With GGA-PBEsol, we obtain for CdGa2Te4 (cadmium gallium telluride) [P-42m] a cell volume (7 atoms) of 220.1 Å³. With WC, we obtain for LaAu2ZnGa2 [P-3m1] a cell volume (6 atoms) of 117.6 Å³ and a volume per atom of 19.59 Å³. With PET-OMat-S+D3(BJ) (machine-learned potential), we obtain for WMoS2Se2 [Cm] a cell volume of 225.4 Å³ and a number of atoms in the cell of 12. With GGA-PBE, we obtain for SiC (silicon carbide) [Pm] a cell volume of 84.66 Å³, a number of atoms in the cell of 8 and a volume per atom of 10.58 Å³. Calculations on Hf2ZrCo4Si4 [Immm] with GGA-PBEsol yield a cell volume of 298.4 Å³, a number of atoms in the cell of 22 and a volume per atom of 13.56 Å³. Calculations on ReMn3Ru2Si3 [Amm2] with GGA-PBE yield a cell volume (Z = 2) of 243.2 Å³. With GGA-PBEsol, we obtain for KInH2O2 [Pm] a cell volume (Z = 1) of 75.23 Å³. With SevenNet-0 (machine-learned potential), we obtain for Heusler ScNi2In a cell volume (Z = 4) of 247.6 Å³. Calculations on TiPtS4 [I4_1md] with PET-MAD-S 1.6 (machine-learned potential) yield a cell volume (Z = 4) of 455.1 Å³. With r²SCAN+rVV10, we obtain for Sb5Se8 [F-43m] a cell volume (52 atoms) of 1615 Å³. Calculations on Y2CuZn3Ga4 [P-4m2] with r²SCAN yield a cell volume (10 atoms) of 176.5 Å³ and a volume per atom of 17.65 Å³. With N12, we obtain for La2C2P4ClF [Pm] a cell volume of 211.7 Å³, a number of formula units Z of 1 and a volume per atom of 21.17 Å³. With PET-OMAD-S (machine-learned potential), we obtain for reidite (zirconium silicate) [I4_1/a] a cell volume (24 atoms) of 234.6 Å³ and a volume per atom of 9.773 Å³. With r²SCAN, we obtain for Zr3TiAs4 [P3m1] a cell volume of 157.4 Å³ and a number of formula units Z of 1. With PBEsol+D3(BJ), we obtain for In5P3As2 [R3m] a cell volume (hexagonal axes) of 786.5 Å³ and a number of atoms in the cell of 30. Calculations on stishovite (silica) with LDA yield a cell volume of 46.03 Å³ and a number of formula units Z of 2. Calculations on Lu2FeCF2 [Immm] with r²SCAN+rVV10 yield a cell volume of 163.0 Å³ and a number of formula units Z of 2. With r²SCAN, we obtain for La3Pd4Al4 [I-43m] a cell volume of 478.7 Å³ and a number of atoms in the cell of 22. With GGA-PBEsol, we obtain for NiAs-type PtSn [P63/mmc] a cell volume (Z = 2) of 80.17 Å³. Calculations on RbLiS [P4/nmm] with r²SCAN yield a cell volume of 141.3 Å³ and a number of atoms in the cell of 6. Calculations on I-gold(I) bromide with PBE+D3(BJ) yield a cell volume of 446.4 Å³ and a number of atoms in the cell of 16. With r²SCAN, we obtain for GaSnO2 [R-3m] a cell volume (hexagonal axes) of 159.1 Å³ and a number of formula units Z of 3. With rigid-ion Morse (force field), we obtain for rock-salt strontium oxide [Fm-3m] a cell volume of 136.2 Å³ and a number of atoms in the cell of 8. With r²SCAN, we obtain for Bi3Ni18AsS16 [I4/mmm] a cell volume (Z = 2) of 1121 Å³. With r²SCAN, we obtain for La3NiCu3 [Imm2] a cell volume (Z = 2) of 321.0 Å³ and a volume per atom of 22.93 Å³. Calculations on NaLiS2 [C2/m] with PET-OMat-S (machine-learned potential) yield a cell volume of 153.9 Å³ and a number of formula units Z of 2. With GGA-PBEsol, we obtain for BaPtZn2Si [I4mm] a cell volume of 199.8 Å³ and a number of formula units Z of 2. With r²SCAN, we obtain for BaSc3Os2Ge [P4/nmm] a cell volume of 305.9 Å³ and a number of formula units Z of 2. Calculations on L10 PdAu [P4/mmm] with r²SCAN yield a cell volume (Z = 1) of 32.33 Å³ and a volume per atom of 16.17 Å³. Calculations on Ba3SrSn4O12 [P-42m] with MACE-MPA-0 (machine-learned potential) yield a cell volume of 288.8 Å³, a number of formula units Z of 1 and a volume per atom of 14.44 Å³. With PBE+D3, we obtain for ilmenite-type sodium bismuthate a cell volume (hexagonal axes) of 435.0 Å³ and a number of formula units Z of 6. Calculations on 3R-copper aluminum oxide with r²SCAN yield a cell volume (hexagonal axes) of 118.7 Å³ and a number of formula units Z of 3.